Computed values

Calculations on Pb2ZrTiO6 (space group P4/mmm) with PBE yield a unit cell volume of 135.5 Å³ and a number of atoms in the cell of 10.
With PBEsol, we obtain for NaHg3 (space group Pm-3m) a unit cell volume of 92.94 Å³, a number of atoms in the cell of 4 and a volume per atom of 23.23 Å³.
Calculations on As1 Ga3 Sb2 (space group #44) with PBEsol yield a unit-cell volume (Z = 2) of 319.6 Å³.
With r2SCAN, we obtain for Pd2CuSn (space group P4/mmm) a cell volume of 61.40 Å³ and a number of atoms in the cell of 4.
Calculations on w-AlN with r2SCAN+D3(BJ) yield a conventional cell volume (Z = 2) of 41.41 Å³.
Calculations on cubic Ti2C with PBEsol yield a volume of the unit cell of 624.6 Å³ and a number of formula units Z of 16.
Calculations on Ga1 Ti2 (space group #194) with PBE yield a unit cell volume (Z = 2) of 97.20 Å³ and a volume per atom of 16.20 Å³.
With PBE, we obtain for Pb2 S3 Sn1 (space group #164) a unit cell volume of 158.5 Å³ and a number of atoms in the cell of 6.
Calculations on Cs3RhClF5 (space group Cm) with r2SCAN yield a cell volume (20 atoms) of 548.2 Å³ and a volume per atom of 27.41 Å³.
With r2SCAN, we obtain for In2SnS4 (space group Pnma) a volume of the unit cell of 627.2 Å³ and a number of formula units Z of 4.
With PBEsol, we obtain for Mo1 Ni3 (space group #194) a cell volume of 91.78 Å³ and a number of formula units Z of 2.
With PBEsol, we obtain for trirutile Fe2TeO6 (remark: doubtful) a volume of the unit cell of 176.7 Å³ and a number of atoms in the cell of 18.